DFT results

CdGaSbTe [R3m] (+2.25% (0001) biaxial strain, out-of-plane dimension fixed) was studied in SevenNet-0 (machine-learned potential) (remark: without LO-TO splitting), where its highest zone-center phonon equals 150 cm⁻¹.
dimanganese nitride [P4<sub>2</sub>/mnm] was studied in DFT-r2SCAN, where its largest atomic moment equals 3.23 μB, its magnetisation equals 0.00 T, its size of the spin polarisation at Fermi level equals 0.00 % and its lead of parallel spins over the best other order equals -237 meV per magnetic atom. Experimentally, Mn2N (orthorhombic, Pbcn) has an ordered moment of 1.6 μB (for Mn, 120 K).
Rb<sub>2</sub>BrF<sub>6</sub> [C2/m] was studied in DFT-r2SCAN, where its volume equals 17.2 Å³ per atom.
Within r2SCAN+D4, tetraphosphorus hexasulfide [P2<sub>1</sub>/m] is found to have a density of 2.20 g/cm³ and an energy above competing phases of 15 meV/atom.
Mg<sub>3</sub>MnN<sub>4</sub> [Pmn2<sub>1</sub>] (temp. 600 K) was studied in DFT-r2SCAN, where its lattice thermal conductivity (a) equals 11 W/(m K), its lattice thermal conductivity (b) equals 8.7 W/(m K) and its lattice thermal conductivity (c) equals 11 W/(m K).
LaIr<sub>2</sub>GaSi [I4mm] was studied in DFT-r2SCAN, where its states at Fermi level with spin-orbit coupling equals 0.45 per eV per atom.
A substitutional Sb impurity at the S site (SbS) (site 1 of 2) in SrCa<sub>5</sub>S<sub>6</sub> [C2/m] (1/18 substitution) was studied in DFT-r2SCAN, where its substitution energy equals 4.52 eV.
Within r2SCAN+rVV10, Cs<sub>2</sub>La<sub>2</sub>ZrSe<sub>6</sub> [C2/m] is found to have a hole mass (along b) of 0.71 m_e, a hole mass (along a) of 0.94 m_e and a hole mass (normal to the ab plane) of 17 m_e.
Ti<sub>2</sub>NiIr<sub>2</sub>CuAl<sub>2</sub> [P-4m2] was studied in DFT-r2SCAN, where its quadrupole coupling size (Ni) equals 0.392 MHz, its highest NQR line (Ni) equals 0.219 MHz, its field gradient Vzz (Cu) equals -0.17 ×10²¹ V/m², its field gradient's asymmetry (Cu) equals 0.19, its quadrupole coupling size (Cu) equals 0.889 MHz and its highest NQR line (Cu) equals 0.447 MHz.
La<sub>2</sub>Cu<sub>2</sub>S<sub>5</sub> [P4<sub>2</sub>/m] was studied in MACE-MPA-0 (machine-learned potential), where its bulk modulus equals 69 GPa.
CeMn2I8 [C2/m] was studied in r2SCAN+U+rVV10, where its magnetic moment equals 0.00 μB per atom.
Within r2SCAN+rVV10, C<sub>7</sub>H<sub>8</sub>BiBr<sub>3</sub>Te [P2<sub>1</sub>/c] is found to have a field gradient Vzz (Bi) of -22.8 ×10²¹ V/m², a field gradient's asymmetry (Bi) of 0.83, a quadrupole coupling size (Bi) of 232 MHz, a highest NQR line (Bi) of 36.4 MHz, a field gradient Vzz (Te) of -42.7 ×10²¹ V/m² and a field gradient's asymmetry (Te) of 0.92.
Within evGW0 from r2SCAN, ordered Mg<sub>0.8</sub>Zn<sub>0.2</sub>Se [R3m] is found to have a least direct gap by evGW0 of 3.83 eV.
TiCoZnAl [F-43m] was studied in DFT-r2SCAN, where its shear modulus equals 68.5 GPa, its Young's modulus equals 177 GPa, its Poisson ratio equals 0.29, its density equals 6.23 g/cm³, its hydrostatic bulk modulus equals 139 GPa and its universal anisotropy index equals 1.9.
Mg<sub>6</sub>AlSn [Amm2] was studied in DFT-r2SCAN, where its states at the Fermi level per eV per atom of its element (Al 3p) equals 0.41, its states at the Fermi level per eV per atom of its element (Sn 5s) equals 0.036 and its states at the Fermi level per eV per atom of its element (Sn 5p) equals 0.41.
Within DFT-HSE06, N migration by the interstitial mechanism in AlAs [F-43m] (zinc-blende, charge -1) is found to have a migration barrier (in all three dimensions) of 1.70 eV.